{"formula": "VW₂Al(100) slab", "sg": "Ama2, No. 40", "case": "W termination above VWAl", "xc": "r²SCAN", "work function [eV]": 3.7}
{"formula": "Ti₂W₃", "case": "slab cut parallel to the (0001) plane, slab thickness ca. 9 Å, Miller indices {111} in the underlying cubic lattice, Ta substitution at the outermost Ti positions", "xc": "LDA", "work function [eV]": 3.9}
{"formula": "Sr₂PtSn₂(20-1) slab", "sg": "C2/m, No. 12", "case": "Sr termination above Sr and Sn", "xc": "r²SCAN", "work function [eV]": 2.4}
{"formula": "ThIrCu(210) slab", "sg": "Pnma, No. 62", "xc": "r²SCAN", "work function [eV]": 3.5}